Calculated properties

At the r²SCAN level, Ba3HfTa4O15 in Pc shows a magnetic moment of 0.00 μB/formula unit.

At the r2SCAN+U level, Mo4O11 in Pc shows a magnetic moment of 0.50 μB/formula unit.